Calculated properties

Task: estimate the DFT-r2SCAN result for GdZr7O15F (space group P1, no. 1).
Answer: volume of the conventional unit cell 291.6 Å³, number of formula units Z 1 and volume per atom 12.15 Å³

Task: estimate the PBE+SOC result for AlB2-type YB2 (space group P6/mmm).
Answer: unit-cell volume 36.25 Å³ and number of formula units Z 1

Task: estimate the DFT (LDA) result for nickel monoaluminide (NiAl) (space group R-3m, no. 166).
Answer: volume of the unit cell (hexagonal axes) 146.8 Å³ and number of formula units Z 6

Q: What does r2SCAN+rVV10 give for GeSi9 (space group C2221, no. 20)?
A: The conventional cell volume is 828.8 Å³ and the number of formula units Z is 4.